Computed values

Ge13Si3 [Cm] / DFT-PBE / cell volume V 743.1 Å³ / number of atoms in the cell 32 / volume per atom 23.22 Å³
Hf3TaCN3 [Pmmm] / r2SCAN+SOC / volume of the conventional unit cell 92.18 Å³ / number of atoms in the cell 8
wurtzite BeS [P63mc] / mBEEF / unit cell volume 57.50 Å³ / number of atoms in the cell 4
WIr8Tl [Cmcm] / DFT-r2SCAN / conventional cell volume (80 atoms) 1282 Å³ / volume per atom 16.03 Å³
CaCN2 [R-3m] / DFT-r2SCAN / conventional cell volume (hexagonal axes, Z = 3) 174.3 Å³
K2ZnO2 [I4/mmm] / revTPSS / unit cell volume 205.4 Å³ / number of atoms in the cell 10
MgCd2Se3 [Cmc21] / r2SCAN+rVV10 / cell volume (Z = 4) 661.9 Å³
Na2PbNp3S8 [R3m] / r2SCAN+rVV10 / unit cell volume (hexagonal axes) 1161 Å³ / number of atoms in the cell 42 / volume per atom 27.65 Å³
In4GaPAs4 [R3m] / HSE12 / unit cell volume (hexagonal axes) 798.0 Å³ / number of formula units Z 3
Ti8Ni2AgPd [I4/mmm] / BEEF-vdW / volume of the unit cell (24 atoms) 379.9 Å³
Ca2PtO4 [Pbam] / DFT-r2SCAN / volume of the unit cell (Z = 2) 175.6 Å³ / volume per atom 12.54 Å³
Sc2Co4MgZn [Amm2] / DFT-HSE06 / unit cell volume 215.5 Å³ / number of atoms in the cell 16
YCo2P2 [P-3m1] / DFT-r2SCAN / unit cell volume 76.00 Å³ / number of formula units Z 1 / volume per atom 15.20 Å³
Cs2MgSiS4 [I-42m] / DFT-HSE06 / volume of the unit cell (16 atoms) 461.7 Å³
Ba2MoS4 [Pnma] / DFT-r2SCAN / unit cell volume (Z = 4) 787.6 Å³
Li4MgN2 [P63mc] / DFT-r2SCAN / unit cell volume (14 atoms) 129.4 Å³
BaSrYNbO6 [F-43m] / DFT-r2SCAN / volume of the unit cell (40 atoms) 593.6 Å³
Hf3GeB [Cmcm] / DFT-r2SCAN / conventional cell volume 349.2 Å³ / number of formula units Z 4
SnAs [P63/mmc] / DFT-r2SCAN (remark: doubtful: two programs disagree under PBEsol) / unit cell volume (4 atoms) 114.6 Å³ / volume per atom 28.65 Å³
LuAsOI [P-3m1] / rev-vdW-DF2 / cell volume V 187.0 Å³ / number of atoms in the cell 8 / volume per atom 23.38 Å³
PdPt7Si4 [I-42m] / MACE-MPA-0 (machine-learned potential) / volume of the conventional unit cell (Z = 2) 374.7 Å³
Cs2Ti(IO3)6 [R-3] / DFT-r2SCAN / unit-cell volume (hexagonal axes, 81 atoms) 1391 Å³ / volume per atom 17.17 Å³
NaLiTaNbO6 [R3] / DFT-PBE / unit-cell volume (hexagonal axes) 351.6 Å³ / number of formula units Z 3
RuP4 [C2221] / DFT-HSE06 / cell volume V (Z = 4) 305.5 Å³
In8N2As4BiSb [Cm] / PET-OMAD-S (machine-learned potential) / unit cell volume (Z = 2) 845.8 Å³
IrSn2 [Fm-3m] / CHGNet 0.3.0 (machine-learned potential) / conventional cell volume 264.4 Å³ / number of atoms in the cell 12 / volume per atom 22.03 Å³
NaBaC8 [P3m1] / r2SCAN+rVV10 / volume of the unit cell (10 atoms) 138.9 Å³
CuBiO4 [I-4] / DFT-r2SCAN / cell volume (12 atoms) 171.2 Å³
Na3VB6O13 [P212121] / HSE06+D3 / volume of the unit cell 949.4 Å³ / number of formula units Z 4 / volume per atom 10.32 Å³
TaWMo [P3m1] / MACE-MPA-0 (machine-learned potential) / unit cell volume 49.70 Å³ / number of formula units Z 1
Cd2PI [P3m1] / DFT-PBEsol / unit cell volume 123.8 Å³ / number of atoms in the cell 4 / volume per atom 30.96 Å³
In2AlAs3 [Imm2] / DFT-r2SCAN / volume of the conventional unit cell (12 atoms) 317.0 Å³ / volume per atom 26.42 Å³